crystal & space group & case & method & electronic density of states near the Fermi level (within about 0.4 eV) [states/eV per atom] \\
\hline
monoclinic Ir$_2$Ga$_9$ & #7 & germanium at the gallium position (site 4 of 9), 1 in 36 & DFT-PBEsol & 0.229 \\